Simulation summary

AgCdAlSe3 [Cm, No. 8] | r2SCAN+D3(BJ)-ATM | formation energy: -0.70 eV atom⁻¹
Ca3GaN [Pm-3m, No. 221] | DFT-r2SCAN | formation energy: -0.71 eV atom⁻¹
Ba3Ag2Zn3 [Cmcm, No. 63] | DFT-r2SCAN | formation energy: -0.22 eV atom⁻¹
CrFeNi8 [P4/m, No. 83], 1 + 1 superlattice | MS0 (remark: doubtful: it includes the strain energy of another functional's geometry) | formation energy: 0.02 eV atom⁻¹
AgTa4S8 [Pm, No. 6] | r2SCAN+rVV10 | formation energy: -1.12 eV atom⁻¹
α-VIr | MS1 (remark: doubtful: it includes the strain energy of another functional's geometry) | formation energy: -0.60 eV atom⁻¹
Cs2ReF7 [C2/c, No. 15] | DFT-r2SCAN | formation energy: -2.76 eV atom⁻¹
MnRh3 [Pm-3m, No. 221] | DFT-r2SCAN | formation energy: -0.22 eV atom⁻¹